Simulation summary

With SevenNet-0 (machine-learned potential), we obtain for MnIn (P6/mmm) (-2% uniaxial strain along [11-20]) a min. optical phonon freq. at Γ (imag. as negative) of 41.29 cm⁻¹.
Calculations on orthorhombic Nb2C(100) grown on tetragonal Ba2CaWO6(101) with r2SCAN+rVV10 yield a shortest nearest-neighbour distance across the interface of 2.02 Å and an interface dipole of 3.66 eV.
Calculations on Pt4Cd3Al (I4/mmm) with HSE yield a bulk modulus B of 163 GPa.
Calculations on GeICl (Pnma) with r2SCAN+rVV10 yield an absolute value of eQV_zz/h at the iodine nucleus of 712 MHz, a position of the highest-frequency peak in the iodine NQR spectrum of 212 MHz, a main component V_zz of the EFG tensor at Cl of 12.8 ×10²¹ V/m², an EFG asymmetry parameter η at the Cl site of 0.13, an absolute value of eQV_zz/h at the chlorine nucleus of 25.3 MHz and a position of the highest-frequency peak in the chlorine NQR spectrum of 12.7 MHz.
With HSE, we obtain for a chalcopyrite AgInTe2(001)/chalcopyrite ZnSnSb2(100) stack, fit 2 (remark: not checked against measurements) a valence band step from ZnSnSb2 to AgInTe2 of -0.24 eV and a conduction band step from ZnSnSb2 to AgInTe2 of 0.20 eV.
Calculations on Na2SmAcTe4 (P2/m) with r2SCAN+rVV10 (remark: 4f levels left out) yield an E_hull of 11 meV/atom, a D_calc of 5.66 g/cc and a ΔE_f with SOC of -1.586 eV per atom.
With r2SCAN+U, we obtain for MgMn2O4 (P21) an E_hull of 39 meV/atom and a D_calc of 4.72 g/cc.
Calculations on a neutral Pb interstitial in Pb6SSe3Te2 (C2/m) (36-atom cell) with HSE yield a calculated largest spacing between adjacent energy levels near the Fermi level of 0.353 eV and a calculated energy separation between the highest filled and lowest empty states of 0.353 eV.